First-principles data

r2SCAN+rVV10 predicts that LuBiSe3 (R3m) has an ab-plane hole mass of 1.0 m_0 and a hole effective mass along c of 0.45 m_0. r2SCAN meta-GGA gives Li3TbHo2Se6 (C2/m) a mh* (⊥ ab plane) of 0.35 m_0, an a-axis hole mass mh,a of 1.8 m_0 and a hole effective mass along the b axis of 1.8 m_0. r2SCAN+rVV10 gives β-CuAlCl4 an a-axis hole mass mh,a of 20 m_0, a hole effective mass along the b axis of 21 m_0 and a hole effective mass along c of 25 m_0. r2SCAN+rVV10 predicts that rhombohedral perovskite CsGeI3 has an ab-plane hole mass of 0.15 m_0 and a hole effective mass along c of 0.098 m_0.